| Compound | Theory | Threshold voltage [V] | log10 gate leakage [A/cm²] | Sheet carrier concentration in the channel [10¹²/cm²] | EWF [eV] | Interface separation work (W_sep) [J m⁻²] |
|---|---|---|---|---|---|---|
| TaC/2.1 nm HfO2/0.5 nm SiO2 gate stack with 3 N in the O layer | LDA | 0.166 | -3.45 | 9.40 | 4.36 | 7.53 |